First-principles data

r²SCAN run on amorphous Mo77Cu23 (remark: a learned potential made the glass; some cells are partly ordered) finished: ρ (Kubo-Greenwood, 300 K) = 117 uOhm cm
r²SCAN run on glassy W-Zr (29 at.% Zr, balance W) (remark: a learned potential made the glass; some cells are partly ordered) finished: ρ (Kubo-Greenwood, 300 K) = 146 uOhm cm